Computed values

When C13H14O3S2 (P21) is calculated with r²SCAN+rVV10, the energy above the convex hull is 193 meV/atom, the E_coh per atom is 4.80 eV per atom and the crystallographic density Dx is 1.46 g cm⁻³.
When Ga5PdCa2 (Cmcm) is calculated with r²SCAN, the V/N is 20.1 Å3/atom.
When ZrNbGe (I4/mmm) is calculated with r²SCAN, the heat of formation is -0.78 eV per atom.
When AlHfZn (I4mm) is calculated with HSE06, the calculated band gap is 0.00 eV.
When Sn7S5Se2 (R-3m) is calculated with rMS-RPBEl, the heat of formation is -0.28 eV per atom.
We ran r²SCAN+rVV10 on GeNbS3 (Pnma) and found that its electric field gradient (EFG) Vzz at germanium nuclei is -6.35 ×10²¹ V/m², its germanium electric field gradient (EFG) asymmetry parameter is 0.46, its modulus of the germanium nuclear quadrupole coupling e²Qq/h is 30.1 MHz, its maximum germanium nuclear quadrupole resonance (NQR) frequency is 4.93 MHz, its electric field gradient (EFG) Vzz at niobium nuclei is -4.94 ×10²¹ V/m² and its niobium electric field gradient (EFG) asymmetry parameter is 0.88.
When Bi6Ga5In (P3m1) is calculated with LDA, the calculated band gap is 0.00 eV.
When Ag4ZrAs3 (P21/m) is calculated with r²SCAN+rVV10, the heat of formation is -0.27 eV per atom.